First-principles data

With r2SCAN+rVV10, we obtain for an Au(111)/C40-structured TaSi2(11−21) stack an interfacial work of separation of 2.59 J m⁻², a work of adhesion (lesser of the work of separation and twice the metal surface energy) of 2.45 J m⁻², a contact angle of 0 deg and an interfacial distance of 2.00 Å.

Calculations on a Ni(111)/TiO2-terminated cubic perovskite-structured SrTiO3(001) stack with r2SCAN+rVV10 (remark: this method failed a lab check: a work of adhesion's change between two substrates) yield an interfacial work of separation of 1.54 J m⁻², a work of adhesion (lesser of the work of separation and twice the metal surface energy) of 1.54 J m⁻² and a contact angle of 112 deg.

With r2SCAN+rVV10, we obtain for Cs(100) (Im-3m) deposited on LaPd3(100) (Pm-3m), fit 2 an interfacial work of separation of 1.51 J m⁻², a shortest film–substrate distance of 3.28 Å and a contact potential V_c of -2.74 eV.

Calculations on R-3m RbHoS2(0001) on P63mc CdS(10-10) with r2SCAN+rVV10 yield an interfacial work of separation of 0.307 J m⁻², a shortest film–substrate distance of 3.54 Å and an interface dipole of -2.45 eV.

With r2SCAN+rVV10, we obtain for Ru5Si3(010) (Pbam) deposited on InS(100) (Pnnm) (remark: this method failed a lab check: work of separation) an interfacial work of separation of 1.63 J m⁻².

Calculations on Ge2Sb2Te5(0001) (P-3m1) deposited on InN(0001)A (P63mc) with r2SCAN+rVV10 yield an interfacial work of separation of 1.00 J m⁻², a shortest film–substrate distance of 2.03 Å and an interface dipole of 0.145 eV.

With r2SCAN+rVV10, we obtain for TiO2(110) (P42/mnm) deposited on InGaO3(0001) (P63/mmc) an interfacial work of separation of 0.561 J m⁻², a shortest film–substrate distance of 1.86 Å and an interface dipole of 0.704 eV.

With r2SCAN+rVV10, we obtain for ZnO(10-10) (P63mc) deposited on TaON(100) (P21/c) an interfacial work of separation of 1.03 J m⁻², a shortest film–substrate distance of 1.89 Å and an interface dipole of -0.45 eV.

With r2SCAN+rVV10, we obtain for MoS2(0001) (P63/mmc) deposited on SrMg2Bi2(0001) (P-3m1) an interfacial work of separation of 0.449 J m⁻², a shortest film–substrate distance of 2.78 Å and an interface dipole of 0.564 eV.

With r2SCAN+rVV10, we obtain for Pd3Te2(010) (Cmcm) deposited on SrTiN2(001) (P4/nmm) (remark: this method failed a lab check: work of separation) an interfacial work of separation of 1.63 J m⁻².

Calculations on V2B3(010) (Cmcm) deposited on WSe2(0001) (P63/mmc) with r2SCAN+rVV10 (remark: this method failed a lab check: work of separation) yield an interfacial work of separation of 1.57 J m⁻².

Calculations on NaAlF4(010) (Cmcm) deposited on LaSb5O12(10-14) (R-3m) with r2SCAN+rVV10 yield an interfacial work of separation of 0.256 J m⁻², a shortest film–substrate distance of 2.21 Å and an interface dipole of -0.793 eV.

With r2SCAN+rVV10, we obtain for LaCd(100) (Pm-3m) deposited on CuCrO2(1-102) (R-3m) (remark: this method failed a lab check: work of separation) an interfacial work of separation of 2.30 J m⁻².

Calculations on Y2SiO5(11-1) (C2/c) deposited on Al2Ge2O7(100) (C2/c) with r2SCAN+rVV10 yield an interfacial work of separation of 1.35 J m⁻², a shortest film–substrate distance of 1.73 Å and an interface dipole of -1.84 eV.

Calculations on Fm-3m YB12(110) on R-3m NaInS2(10-14) with r2SCAN+rVV10 (remark: this method failed a lab check: work of separation) yield an interfacial work of separation of 1.20 J m⁻².

Calculations on CrO2(110) (P42/mnm) deposited on B6As(10-11) (R-3m) with r2SCAN+rVV10 (remark: this method failed a lab check: work of separation) yield an interfacial work of separation of 2.67 J m⁻².

Calculations on P42/mnm MgH2(100) on Fm-3m GeTe(100) with r2SCAN+rVV10 yield an interfacial work of separation of 0.303 J m⁻², a shortest film–substrate distance of 1.72 Å and an interface dipole of -0.339 eV.

Calculations on Fd-3m LaNi2(111) on Cmcm SrSn(010) with r2SCAN+rVV10 yield an interfacial work of separation of 1.23 J m⁻² and a shortest film–substrate distance of 2.73 Å.

Calculations on FeS2(100) (Pa-3) deposited on BaWO4(001) (I41/a) with r2SCAN+rVV10 yield an interfacial work of separation of 1.18 J m⁻², a shortest film–substrate distance of 2.10 Å and an interface dipole of 1.07 eV.

With r2SCAN+rVV10, we obtain for HoRh(110) (Pm-3m) deposited on SrTe(100) (Fm-3m), fit 2 (remark: this method failed a lab check: work of separation) an interfacial work of separation of 1.11 J m⁻².

With r2SCAN+rVV10, we obtain for Li2PdO2(011) (Immm) deposited on LiNbO2(0001) (P63/mmc) an interfacial work of separation of 1.41 J m⁻², a shortest film–substrate distance of 1.93 Å and an interface dipole of 0.80 eV.

Calculations on Fm-3m ThGe(100) on R-3m KSmS2(10-14) with r2SCAN+rVV10 (remark: this method failed a lab check: work of separation) yield an interfacial work of separation of 1.43 J m⁻².

With r2SCAN+rVV10, we obtain for Fm-3m Ac(111) on F-43m BAs(111)B (remark: this method failed a lab check: work of separation) an interfacial work of separation of 2.61 J m⁻².

With r2SCAN+rVV10, we obtain for NbPd3(101) (I4/mmm) deposited on Te(10-10) (P3121) (remark: this method failed a lab check: work of separation) an interfacial work of separation of 2.90 J m⁻².

With r2SCAN+rVV10, we obtain for BaGeO3(001) (P212121) deposited on Si(110) (Fd-3m) an interfacial work of separation of 1.08 J m⁻², a shortest film–substrate distance of 1.76 Å and an interface dipole of -3.18 eV.

With r2SCAN+rVV10, we obtain for a Ta(110)/lithium niobate-structured LiTaO3(10−10) stack (remark: this method failed a lab check: a work of adhesion's change between two substrates) an interfacial work of separation of 2.23 J m⁻², a work of adhesion (lesser of the work of separation and twice the metal surface energy) of 2.23 J m⁻² and a contact angle of 103 deg.

With r2SCAN+rVV10, we obtain for ZrAl3(001) (I4/mmm) deposited on LaSeF(10-10) (P63/mmc) (remark: this method failed a lab check: work of separation) an interfacial work of separation of 0.58 J m⁻².

With r2SCAN+rVV10, we obtain for a Na(110)/delafossite-structured PtCoO2(01−12) stack (remark: this method failed its lab check) an interfacial work of separation of 1.51 J m⁻², a work of adhesion (lesser of the work of separation and twice the metal surface energy) of 0.53 J m⁻² and a contact angle of 0 deg.

With r2SCAN+rVV10, we obtain for Ac(111) (Fm-3m) deposited on PtCoO2(0001) (R-3m), fit 3 an interfacial work of separation of 5.17 J m⁻², a shortest film–substrate distance of 2.63 Å and a contact potential V_c of -2.06 eV.

With r2SCAN+rVV10, we obtain for NaF(100) (Fm-3m) deposited on BaS3(001) (P-421m) an interfacial work of separation of 0.154 J m⁻², a shortest film–substrate distance of 2.97 Å and an interface dipole of -0.401 eV.

With r2SCAN+rVV10, we obtain for Bi(0001) (R-3m) deposited on BaAgP(0001) (P63/mmc) (remark: this method failed a lab check: work of separation) an interfacial work of separation of 0.60 J m⁻².

Calculations on Bi2Te2Se(0001) (R-3m) deposited on Hf2N2S(0001) (P-3m1) with r2SCAN+rVV10 yield an interfacial work of separation of 0.327 J m⁻², a shortest film–substrate distance of 3.34 Å and an interface dipole of -0.213 eV.